First-principles data

## Na₃Co₂SbO₆ (C2/m)
r2SCAN+U results
unit cell volume (24 atoms): 265.9 Å³
volume per atom: 11.08 Å³

## lithium magnesium borate (C2/c)
r2SCAN results
cell volume (Z = 8): 451.2 Å³
volume per atom: 9.400 Å³

## LaPt4Si (Cmmm)
PBEsol results
unit cell volume (Z = 2): 211.1 Å³

## rock-salt strontium selenide
WC results
unit cell volume: 238.1 Å³
number of formula units Z: 4